First-principles data

PbSi3Ge2Sn2 (space group Fmm2) by PET-OMAD-S (machine-learned potential) => volume of the unit cell 837.3 Å³, number of formula units Z 4
Rb2LiBiF6 (space group Fm-3m) by rVV10 => volume of the unit cell (40 atoms) 657.5 Å³, volume per atom 16.44 Å³
wurtzite-derived ZnSiN2 by B3LYP => volume of the unit cell (16 atoms) 168.5 Å³
FeRu2Ir8 (space group Cm) by MACE-MPA-0 (machine-learned potential) (remark: not the ground state) => volume of the unit cell (22 atoms) 311.7 Å³
Li2CoF5 (space group C2/c) by r2SCAN+U => volume of the unit cell (32 atoms) 326.4 Å³, volume per atom 10.20 Å³
Mg2Co3O8 (space group P-1) by r2SCAN+U => volume of the unit cell (Z = 1) 125.8 Å³
Zr3Rh2Pd (space group P4/mmm) by DFT (r2SCAN) => volume of the unit cell (6 atoms) 107.8 Å³
SrGa (space group Pm-3m) by DFT (r2SCAN) => volume of the unit cell 59.10 Å³, number of formula units Z 1